Computed values

compound, space group, method, perceptual lightness L*, CIE 1976 a* coordinate, b*, CIELAB chroma
Sc-Pt compound Sc2Pt, #189, r²SCAN, 68, 5, 1, 5
magnesium rhodium boride MgRh3B, #221, r²SCAN, 83, -3, 2, 4
Sc-In compound Sc4In, #87, r²SCAN, 79, 0.00, 9, 9
titanium tin silicide Ti5Sn3Si, #193, r²SCAN, 74, 4, 3, 5